DFT results

Q: What does MACE-MPA-0+D3(BJ) (machine-learned potential) give for tetragonal Sc₂TaNbO₈ (I4̄)?
A: The unit-cell volume is 264.4 Å³, the number of atoms in the cell is 24 and the volume per atom is 11.02 Å³.

Q: What does r2SCAN+U give for monoclinic BeNiP₂O₇ (C2)?
A: The unit cell volume is 213.4 Å³ and the number of atoms in the cell is 22.

Task: estimate the PET-OMAD-S (machine-learned potential) result for trigonal Mg₂SrO₃ (P3̄m1).
Answer: conventional cell volume (6 atoms) 69.91 Å³

Task: estimate the DFT (r2SCAN) result for monoclinic Ti₈CuC₄ (C2/m).
Answer: unit cell volume (26 atoms) 341.9 Å³